First-principles data

Compound; Symmetry; Functional; Average LO phonon energy [meV]
icosahedral boron arsenide (B6As); -; r2SCAN; 48
Na2GeS3; P21/c; r2SCAN; 28
Cu2P7; C2/m; r2SCAN; 31